DFT results

Calculations on copper silicide (Cu22Si7) (Fm-3m) with r2SCAN, with independent particles yield a film's extinction coefficient k at 365 nm of 2.93 and a film's refractive index n at 365 nm of 2.60.